Computed values

Compound; Space group; Functional; Result
ZrVSi; P4/nmm; DFT (r2SCAN); "cell volume 97.86 Å³; number of formula units Z 2"
InNbO4; C2/m; DFT (PBEsol); volume of the unit cell (24 atoms) 341.6 Å³
rhombohedral BaTiO3; -; AM05; "conventional cell volume (hexagonal axes) 195.0 Å³; number of formula units Z 3"
BaZnSn; C2/m; PET-OMat-S (machine-learned potential); "volume of the unit cell 360.2 Å³; number of atoms in the cell 12"
Eu2RuRh4B4; Fmmm; DFT (r2SCAN); unit cell volume (44 atoms) 612.0 Å³
Ti6C3SO; C2; hybrid DFT (HSE06); "unit cell volume (22 atoms) 258.7 Å³; volume per atom 11.76 Å³"
NbMoS4; C2/m; PBE+D3(BJ); "unit cell volume 429.8 Å³; number of atoms in the cell 24"
IrRu3; Pm-3m; DFT (PBEsol); cell volume V (Z = 1) 54.10 Å³
Pd3Au2CuSn6; P-3m1; rSCAN; unit cell volume (12 atoms) 247.3 Å³
CsPbHgBr5; C2/c; r2SCAN+rVV10; "volume of the unit cell 1244 Å³; number of formula units Z 4"
AlAsO4; P21/c; DFT (r2SCAN); volume of the unit cell (Z = 4) 272.9 Å³
Hf7Rh3; P4/mmm; DFT (r2SCAN); "volume of the conventional unit cell 189.0 Å³; number of formula units Z 1"